Compound	Symmetry	System	Method	Remark	Result
SnTaO3 (tin tantalum oxide)	C2, No. 5	free holes	HSE06 with spin–orbit coupling	-	Seebeck coefficient at 600 K and a carrier concentration of 1e+18 cm⁻³ -62 μV/K; Seebeck coefficient at 600 K and a carrier concentration of 1e+19 cm⁻³ 21 μV/K; Seebeck coefficient at 600 K and a carrier concentration of 1e+20 cm⁻³ 102 μV/K; Seebeck coefficient at 600 K and a carrier concentration of 1e+21 cm⁻³ 48 μV/K
NbCoNi4	F-43m	-	DFT-r2SCAN	-	unscreened Drude plasma frequency ħω_p 2.36 eV; lowest plasmon energy ħω_pl 9.62 eV; plasmonic FOM (−Re ε/Im ε) at 633 nm 0.29; total solar absorptance of an opaque surface 34 %; T_vis of a 10 nm film 18 %; avg. Im ε_inter for λ from 800 to 2500 nm 75
Sr2YFe2AlO7	Ima2	-	r2SCAN+U	-	dNN(Al–O) 1.74 Å; dNN(Fe–O) 1.95 Å; dNN(Y–O) 2.25 Å; dNN(Sr–O) 2.43 Å
MgHf4InC2 (magnesium hafnium indium carbide)	P-6m2, No. 187	-	DFT-r2SCAN	-	avg. Im ε_inter for λ from 800 to 2500 nm 24
AgZn3GaS5	P1	-	DFT-r2SCAN	-	ΔE_hull 13 meV per atom; cohesion energy 3.32 eV atom⁻¹; density ρ 4.36 g/cm^3
Ir-Zn-Ga compound Ir3Zn2Ga	Cmmm, No. 65	-	DFT-r2SCAN	-	avg. Im ε_inter for λ from 800 to 2500 nm 11
WP4O12	C2/m, No. 12	-	r2SCAN+U shifted to the HSE06 gap	-	calculated energy difference ΔE (absorption onset minus band gap) 0.90 eV; direct-transition absorption onset at α = 10 × 10⁴ cm⁻¹ 3.15 eV; direct contribution to the absorption coefficient at 589 nm 0.00 per μm; photovoltaic efficiency limit of a 0.5 μm film from direct optical transitions 2.4 %
amorphous Si0.92B0.08 (2.429 g/cc)	-	-	r2SCAN+rVV10	a learned potential made the glass	E-modulus 126.728 GPa; average coordination number Z 4.070; average bond length 2.298 Å; energy of formation 0.291 eV atom⁻¹; p 1.471 GPa
Cs2Yb2BiAs (cesium ytterbium bismuth arsenide)	P4mm, No. 99	-	DFT-HSE06	-	calculated Eg 1.44 eV
Mg-Rh-Al compound Mg2Rh3Al5	C2/c, No. 15	-	DFT-r2SCAN	-	formation enthalpy -0.66 eV atom⁻¹
C12H10CdN2O8	P2/c, No. 13	N vacancy	r2SCAN+rVV10 with HSE06 band edges	Its formation energy is below zero at every Fermi level, so either the crystal takes up this defect in bulk, or a competing phase that would limit it isn't listed	unpaired electron count at charge +1 0.00; unpaired electron count at charge 0 1; unpaired electron count at charge -1 0.00
GeSb2Se4	R3m	-	r2SCAN+rVV10	-	calculated Eg 0.27 eV